Simulation summary

Al3VO6 (space group R3) by r2SCAN+U -> volume of the conventional unit cell (hexagonal axes) 268.2 Å³, number of atoms in the cell 30
BaPbHgO2I2 (space group Cm) by DFT-r2SCAN -> unit cell volume (Z = 2) 394.2 Å³
LiPdH (space group P4/mmm) by PET-MAD-S 1.6 (machine-learned potential) -> cell volume 30.34 Å³, number of formula units Z 1
Pb2HgCl6 (space group I4/mmm) by DFT-PBEsol -> unit-cell volume 481.0 Å³, number of atoms in the cell 18
Sr4CoCuAg2N2 (space group I4/mmm) by DFT-HSE06 -> cell volume (20 atoms) 440.0 Å³, volume per atom 22.00 Å³
CsAgZrSe3 (space group Cmcm) by r2SCAN+rVV10 -> conventional cell volume 664.1 Å³, number of atoms in the cell 24, volume per atom 27.67 Å³
NaZn2GaSe4 (space group I-42m) by r2SCAN+rVV10 -> unit cell volume (Z = 2) 389.0 Å³, volume per atom 24.31 Å³
CdPb4Se5 (space group I-4m2) by DFT-PBE -> unit cell volume 770.5 Å³, number of atoms in the cell 20
ilmenite cobalt titanium trioxide by DFT-PBE -> unit-cell volume (hexagonal axes, Z = 6) 310.7 Å³, volume per atom 10.36 Å³
RhIrPt2 (space group F222) by DFT-HSE06 -> volume of the unit cell (Z = 4) 230.2 Å³
CsNaBi2Ti4O12 (space group Amm2) by DFT-HSE06 -> volume of the conventional unit cell 565.2 Å³, number of formula units Z 2
Sn3Sb2Se6 (space group P-31m) by DFT-r2SCAN -> unit cell volume (11 atoms) 317.8 Å³
Hf3GaC2 (space group P6_3/mmc) by DFT-r2SCAN -> cell volume 180.0 Å³, number of atoms in the cell 12
Pt3Cd2Ga (space group R-3m) by DFT-r2SCAN -> volume of the conventional unit cell (hexagonal axes, Z = 3) 308.2 Å³
Lu3Ni25 (space group P3m1) by DFT-r2SCAN -> volume of the unit cell 683.2 Å³, number of formula units Z 2, volume per atom 12.20 Å³
Cu2CdGeTe4 (space group Ama2) by SevenNet-l3i5 (machine-learned potential) -> conventional cell volume 942.7 Å³, number of atoms in the cell 32